DFT results

Task: estimate the r2SCAN, against HSE06's band edges result for an O_i center in IrSc3O6 in R-3.
Answer: acceptor level above the VBM 1.06 eV and deepest defect transition level, from the nearer of the VBM and CBM 1.53 eV

Q: What does r2SCAN give for AlIn2N3 in P-3m1 (at 3 GPa)?
A: The lowest optical phonon frequency at Γ (imaginary shown as negative) is 119.1 cm⁻¹, the lattice thermal conductivity (κ_xx + κ_yy + κ_zz)/3 at room temperature is 9.894 W m-1 K-1, the lattice thermal conductivity perpendicular to the c axis at room temperature is 9.434 W m-1 K-1, the lattice thermal conductivity κ_L along c at room temperature is 10.81 W m-1 K-1 and the orientation-averaged phonon thermal conductivity at room temperature for isotopically pure material is 9.903 W m-1 K-1.

Task: estimate the r2SCAN result for Bi4O7 in P-1 (T = 300 K).
Answer: phonon frequency below which 50% of the heat is carried for a grain size of 100 nm 51 cm⁻¹ and phonon frequency below which 90% of the heat is carried for a grain size of 100 nm 339 cm⁻¹

Task: estimate the GW (G₀W₀@r2SCAN) result for As2S5 in C2/c.
Answer: calculated min. direct gap 2.50 eV, Z factor at the valence band edge 0.73, spectral weight of the quasiparticle peak at the CBM 0.76, calculated band gap with SOC 2.40 eV and calculated spin-orbit-corrected direct band-gap energy 2.50 eV
In the lab, As2S5 (amorphous) shows an optical gap of 2.2 eV (optical absorption edge).

Q: What does r2SCAN+rVV10 give for Sr2Ra2Sb2O in I4/mmm?
A: The V/N is 34.2 Å^3/atom.

Task: estimate the r2SCAN and r2SCAN+rVV10 result for Ge2As2Se5 in P-3m1 (remark: has imaginary modes).
Answer: optical permittivity ε_opt 36.5, refraction index 6.04, refractive index anisotropy (Δn) 1.880, below-gap reflectance 0.513, clamped-ion polarisability 44.7 Å³ per formula unit and ω_LO,max 232 cm⁻¹

Task: estimate the r2SCAN result for TaTi3C4 in Pm-3m.
Answer: Ti-site V_zz -0.18 ×10²¹ V/m², EFG asymmetry parameter η at the Ti site 0.00, absolute value of eQV_zz/h at the titanium nucleus 1.05 MHz, highest Ti NQR frequency 0.225 MHz and Ta-site V_zz 0.00 ×10²¹ V/m²

Task: estimate the a hydrogen-like model (on r2SCAN's band mass) result for O on N's site in InAl2N3 in Cc (remark: a hydrogen-like estimate).
Answer: deepest defect level from the nearest band edge (HSE06) 0.04 eV and HSE06 oxygen donor ionization energy 0.04 eV